Computed values

compound, space group, functional, result
rhombohedral MnMg2Br6, #148, PBEsol+DMFT, largest lasting moment of a d shell in the paramagnet 4.867 μB; largest instantaneous moment of a d shell 4.881 μB
triclinic MgCuP2O7, #2, r2SCAN+U, mean spins with what they induce (Cu) 1 μB